Simulation summary

- Na3La2PuS6 (space group C2/m): r²SCAN+rVV10 energy above hull 2 meV/atom, cohesive energy 4.89 eV/atom, density 4.41 g/cm³, formation energy with spin-orbit coupling -2.052 eV/atom
- amorphous Al2O3, Pt on Al's site, mean over sites, Fermi level at the valence band's top, against fcc Pt and fcc Al: DFT-r2SCAN (remark: the same calculation in HSE06 failed its lab check; a learned potential made the glass) formation energy (charge +1) 7.81 eV, formation energy (charge 0) 8.74 eV, formation energy (charge -1) 10.47 eV, formation energy (charge -2) 13.89 eV, formation energy (charge -3) 17.11 eV
- Sr2Pt4AgSn3 (space group P-4m2, tetragonal): DFT-r2SCAN electrons per atom (filled shells, Sn 5p) 2.9, band centre from the Fermi level (filled shells, Sn 5p) -3.35 eV
- CrGa12Al6 (space group P-1, triclinic): DFT-r2SCAN electrons per atom (filled shells, Al 3p) 2.0, band centre from the Fermi level (filled shells, Al 3p) -4.40 eV
- C10H11N3O5 (space group P-1, triclinic): DFT-HSE06 computed band gap 3.26 eV
- TiMn6Al6 (space group Imm2): DFT-r2SCAN field gradient Vzz (Ti) 1.87 ×10²¹ V/m², field gradient's asymmetry (Ti) 0.04, quadrupole coupling size (Ti) 11.2 MHz, highest NQR line (Ti) 2.40 MHz
- CoNiAs4 (space group P2/m, monoclinic): DFT-r2SCAN electrons per atom (filled shells, Co 3d) 7.9, band centre from the Fermi level (filled shells, Co 3d) -2.00 eV, electrons per atom (filled shells, Ni 3d) 8.7, band centre from the Fermi level (filled shells, Ni 3d) -2.81 eV, electrons per atom (filled shells, As 4s) 1.7, band centre from the Fermi level (filled shells, As 4s) -11.16 eV
- Y3Pt2 (space group R-3): DFT-r2SCAN plasma frequency 1.82 eV, rms Fermi velocity 1.67 ×10⁵ m/s, resistivity times mean free path 27.3 ×10⁻¹⁶ Ω m², lowest plasma frequency 1.71 eV, highest plasma frequency 2.03 eV, resistivity times mean free path along best axis 23.4 ×10⁻¹⁶ Ω m²